According to r²SCAN, Hf4GeP7 (Pm, #6) has a density of states at the Fermi energy of 0.15 per eV per atom.

According to r²SCAN, Au3Ta (Pmmn, #59) has a density of states at the Fermi energy of 0.32 per eV per atom.

At the r²SCAN level, Ga6ZrHf (P4/mmm, #123) shows a density of states at the Fermi energy of 0.40 per eV per atom.

At the r²SCAN level, AlFe6Ti (P4/mmm, #123) shows a density of states at the Fermi energy of 0.43 per eV per atom.

At the r²SCAN+U level, Nb2UO7 (Cmcm, #63) shows a density of states at the Fermi energy of 0.023 per eV per atom.

According to r²SCAN, Ga2PtPdCa (I-4m2, #119) has a density of states at the Fermi energy of 0.47 per eV per atom.

According to r²SCAN, Au2Cu (C2/m, #12) has a density of states at the Fermi energy of 0.26 per eV per atom.

At the r²SCAN level, Rh2CoZr6 (Amm2, #38) shows a density of states at the Fermi energy of 0.84 per eV per atom.